Computed values

CaSe in R3m by r2SCAN+rVV10 => ⟨q_Bader⟩(Ca) 1.49 e, ⟨q_Bader⟩(Se) -1.49 e
Fe3MoTi4 in P4/mmm by DFT-r2SCAN => ⟨q_Bader⟩(Ti) 1.25 e, ⟨q_Bader⟩(Mo) -1.05 e, ⟨q_Bader⟩(Fe) -1.32 e
Ir4Rh3Ni4 in Immm by DFT-r2SCAN => ⟨q_Bader⟩(Ni) 0.23 e, ⟨q_Bader⟩(Rh) -0.05 e, ⟨q_Bader⟩(Ir) -0.20 e
C12H10CoN2O6 in C2/c by r2SCAN+rVV10 => ⟨q_Bader⟩(N) -1.32 e, ⟨q_Bader⟩(H) 0.32 e, ⟨q_Bader⟩(Co) 1.43 e, ⟨q_Bader⟩(C) 0.47 e, ⟨q_Bader⟩(O) -1.26 e